{"compound": "K2PbCu(NO2)6 (potassium lead copper nitrite)", "space_group": "No. 69", "method": "r2SCAN", "band gap pressure coefficient [meV/GPa]": -38.9, "calculated volumetric deformation potential of the energy gap [eV]": 1.33, "calculated a_V (lowest direct gap) [eV]": 1.10, "normalized volume derivative of the magnetic moment, (V/M)(dM/dV)": 0.02, "modulus of hydrostatic compression [GPa]": 34.3}
{"compound": "K2NaCuF6", "space_group": "Fm-3m", "method": "r2SCAN", "band gap pressure coefficient [meV/GPa]": 7.6, "calculated volumetric deformation potential of the energy gap [eV]": -0.40, "calculated a_V (lowest direct gap) [eV]": -0.36, "normalized volume derivative of the magnetic moment, (V/M)(dM/dV)": 0.03, "modulus of hydrostatic compression [GPa]": 52.3}
{"compound": "CdBiS2Cl", "space_group": "No. 62", "method": "r2SCAN", "band gap pressure coefficient [meV/GPa]": 38.4, "calculated volumetric deformation potential of the energy gap [eV]": -1.58, "calculated a_V (lowest direct gap) [eV]": -1.58, "modulus of hydrostatic compression [GPa]": 41.2}
{"compound": "Mo2Mg4O9", "space_group": "No. 15", "method": "r2SCAN+U", "band gap pressure coefficient [meV/GPa]": -3.1, "calculated volumetric deformation potential of the energy gap [eV]": 0.48, "normalized volume derivative of the magnetic moment, (V/M)(dM/dV)": 0.28, "modulus of hydrostatic compression [GPa]": 155}
{"compound": "AgF2 (silver difluoride)", "space_group": "No. 64", "method": "r2SCAN", "band gap pressure coefficient [meV/GPa]": -12.8, "calculated volumetric deformation potential of the energy gap [eV]": 0.63, "calculated a_V (lowest direct gap) [eV]": -0.11, "normalized volume derivative of the magnetic moment, (V/M)(dM/dV)": -0.32, "modulus of hydrostatic compression [GPa]": 49.5}
{"compound": "GaSr2SbTe5", "space_group": "No. 36", "method": "r2SCAN+rVV10", "band gap pressure coefficient [meV/GPa]": -8.1, "calculated volumetric deformation potential of the energy gap [eV]": 0.29, "calculated a_V (lowest direct gap) [eV]": 0.12, "modulus of hydrostatic compression [GPa]": 36.4}
{"compound": "HfPbF6", "space_group": "No. 67", "method": "r2SCAN", "band gap pressure coefficient [meV/GPa]": 52.8, "calculated volumetric deformation potential of the energy gap [eV]": -3.99, "calculated a_V (lowest direct gap) [eV]": -3.99, "modulus of hydrostatic compression [GPa]": 75.6}
{"compound": "VW3P6O24", "space_group": "No. 1", "method": "r2SCAN+U", "band gap pressure coefficient [meV/GPa]": 7.5, "calculated volumetric deformation potential of the energy gap [eV]": -0.45, "calculated a_V (lowest direct gap) [eV]": 0.51, "normalized volume derivative of the magnetic moment, (V/M)(dM/dV)": 0.14, "modulus of hydrostatic compression [GPa]": 59.9}
{"compound": "C8H4O4Sn", "space_group": "C2", "method": "r2SCAN+rVV10", "band gap pressure coefficient [meV/GPa]": -93.4, "calculated volumetric deformation potential of the energy gap [eV]": 1.45, "calculated a_V (lowest direct gap) [eV]": 1.50, "modulus of hydrostatic compression [GPa]": 15.5}
{"compound": "SnPb3Te4", "space_group": "No. 221", "method": "r2SCAN+rVV10", "band gap pressure coefficient [meV/GPa]": -71.1, "calculated volumetric deformation potential of the energy gap [eV]": 3.22, "calculated a_V (lowest direct gap) [eV]": 3.22, "modulus of hydrostatic compression [GPa]": 45.3}
{"compound": "CuPS3", "space_group": "No. 136", "method": "r2SCAN", "band gap pressure coefficient [meV/GPa]": -26.7, "calculated volumetric deformation potential of the energy gap [eV]": 0.72, "calculated a_V (lowest direct gap) [eV]": 0.72, "modulus of hydrostatic compression [GPa]": 27.1}
{"compound": "AlP3N3HBr4Cl6", "space_group": "No. 2", "method": "r2SCAN+rVV10", "band gap pressure coefficient [meV/GPa]": 75.1, "calculated volumetric deformation potential of the energy gap [eV]": -0.67, "calculated a_V (lowest direct gap) [eV]": -0.70, "modulus of hydrostatic compression [GPa]": 8.9}
{"compound": "Ti2Sr2As2OF2", "space_group": "No. 139", "method": "r2SCAN", "band gap pressure coefficient [meV/GPa]": -4.4, "calculated volumetric deformation potential of the energy gap [eV]": 0.34, "calculated a_V (lowest direct gap) [eV]": 0.23, "normalized volume derivative of the magnetic moment, (V/M)(dM/dV)": 1.03, "modulus of hydrostatic compression [GPa]": 75.8}
{"compound": "ZnC4N2S4O8F12", "space_group": "P21/c", "method": "r2SCAN+rVV10", "band gap pressure coefficient [meV/GPa]": 65.1, "calculated volumetric deformation potential of the energy gap [eV]": -1.00, "calculated a_V (lowest direct gap) [eV]": -1.09, "modulus of hydrostatic compression [GPa]": 15.4}
{"compound": "MgTeO3 (magnesium tellurite)", "space_group": "No. 62", "method": "r2SCAN", "band gap pressure coefficient [meV/GPa]": -38.6, "calculated volumetric deformation potential of the energy gap [eV]": 2.08, "calculated a_V (lowest direct gap) [eV]": 1.87, "modulus of hydrostatic compression [GPa]": 53.8}
{"compound": "ordered CsTe0.5S1.5", "space_group": "No. 14", "method": "r2SCAN+rVV10", "band gap pressure coefficient [meV/GPa]": -45.4, "calculated volumetric deformation potential of the energy gap [eV]": 0.58, "calculated a_V (lowest direct gap) [eV]": 0.51, "modulus of hydrostatic compression [GPa]": 12.7}
{"compound": "C6H6N9Na3O3 (sodium tricyanomelaminate trihydrate)", "space_group": "No. 190", "method": "r2SCAN+rVV10", "band gap pressure coefficient [meV/GPa]": -23.7, "calculated volumetric deformation potential of the energy gap [eV]": 0.69, "calculated a_V (lowest direct gap) [eV]": 0.63, "modulus of hydrostatic compression [GPa]": 29.0}
{"compound": "Cr5InSe8", "space_group": "No. 8", "method": "r2SCAN", "band gap pressure coefficient [meV/GPa]": -79.2, "calculated volumetric deformation potential of the energy gap [eV]": 3.54, "calculated a_V (lowest direct gap) [eV]": 1.03, "normalized volume derivative of the magnetic moment, (V/M)(dM/dV)": 0.39, "modulus of hydrostatic compression [GPa]": 44.7}
{"compound": "MgB9N", "space_group": "R-3m", "method": "r2SCAN", "band gap pressure coefficient [meV/GPa]": -4.2, "calculated volumetric deformation potential of the energy gap [eV]": 0.91, "calculated a_V (lowest direct gap) [eV]": 0.79, "modulus of hydrostatic compression [GPa]": 215}
{"compound": "SnIn2Te", "space_group": "No. 122", "method": "r2SCAN+rVV10", "band gap pressure coefficient [meV/GPa]": 140, "calculated volumetric deformation potential of the energy gap [eV]": -5.38, "calculated a_V (lowest direct gap) [eV]": -5.38, "modulus of hydrostatic compression [GPa]": 38.5}
{"compound": "Al3TmC3", "space_group": "No. 194", "method": "r2SCAN", "remark": "4f levels left out", "band gap pressure coefficient [meV/GPa]": -9.9, "calculated volumetric deformation potential of the energy gap [eV]": 1.71, "calculated a_V (lowest direct gap) [eV]": 1.29, "modulus of hydrostatic compression [GPa]": 172}
{"compound": "monoclinic AlGaO3", "method": "r2SCAN", "band gap pressure coefficient [meV/GPa]": 40.5, "calculated volumetric deformation potential of the energy gap [eV]": -7.80, "calculated a_V (lowest direct gap) [eV]": -7.54, "modulus of hydrostatic compression [GPa]": 192}
{"compound": "AuAgY2O4", "space_group": "No. 187", "method": "r2SCAN", "band gap pressure coefficient [meV/GPa]": 12.3, "calculated volumetric deformation potential of the energy gap [eV]": -1.44, "modulus of hydrostatic compression [GPa]": 117}
{"compound": "GaSiS3", "space_group": "P-31m", "method": "r2SCAN+rVV10", "band gap pressure coefficient [meV/GPa]": -90.0, "calculated volumetric deformation potential of the energy gap [eV]": 2.57, "calculated a_V (lowest direct gap) [eV]": 0.11, "modulus of hydrostatic compression [GPa]": 28.6}
{"compound": "RbMgPO4 (magnesium rubidium phosphate)", "space_group": "No. 62", "method": "r2SCAN", "band gap pressure coefficient [meV/GPa]": 112, "calculated volumetric deformation potential of the energy gap [eV]": -4.00, "calculated a_V (lowest direct gap) [eV]": -4.00, "modulus of hydrostatic compression [GPa]": 35.8}
{"compound": "CuGeON", "space_group": "Pmc21", "method": "r2SCAN", "band gap pressure coefficient [meV/GPa]": 26.3, "calculated volumetric deformation potential of the energy gap [eV]": -1.94, "modulus of hydrostatic compression [GPa]": 73.6}
{"compound": "MgCdSe2", "space_group": "P-4m2", "method": "r2SCAN+rVV10", "band gap pressure coefficient [meV/GPa]": 61.7, "calculated volumetric deformation potential of the energy gap [eV]": -3.22, "calculated a_V (lowest direct gap) [eV]": -3.22, "modulus of hydrostatic compression [GPa]": 52.2}
{"compound": "VCu3TeS3", "space_group": "No. 160", "method": "r2SCAN", "band gap pressure coefficient [meV/GPa]": 1.9, "calculated volumetric deformation potential of the energy gap [eV]": -0.08, "calculated a_V (lowest direct gap) [eV]": -0.66, "modulus of hydrostatic compression [GPa]": 44.9}
{"compound": "RbZn4P3", "space_group": "P4/mmm", "method": "r2SCAN", "band gap pressure coefficient [meV/GPa]": 15.4, "calculated volumetric deformation potential of the energy gap [eV]": -0.64, "calculated a_V (lowest direct gap) [eV]": -0.64, "modulus of hydrostatic compression [GPa]": 41.4}
{"compound": "In2Cu2O5", "space_group": "No. 33", "method": "r2SCAN", "band gap pressure coefficient [meV/GPa]": 24.3, "calculated volumetric deformation potential of the energy gap [eV]": -3.48, "calculated a_V (lowest direct gap) [eV]": -3.41, "normalized volume derivative of the magnetic moment, (V/M)(dM/dV)": 0.08, "modulus of hydrostatic compression [GPa]": 144}
{"compound": "ordered ZnSe0.25S0.75", "space_group": "No. 160", "method": "r2SCAN", "band gap pressure coefficient [meV/GPa]": 55.4, "calculated volumetric deformation potential of the energy gap [eV]": -4.14, "calculated a_V (lowest direct gap) [eV]": -4.14, "modulus of hydrostatic compression [GPa]": 74.8}
{"compound": "NaGaO2 (sodium metagallate)", "space_group": "No. 166", "method": "r2SCAN", "band gap pressure coefficient [meV/GPa]": 58.4, "calculated volumetric deformation potential of the energy gap [eV]": -7.83, "calculated a_V (lowest direct gap) [eV]": -7.75, "modulus of hydrostatic compression [GPa]": 134}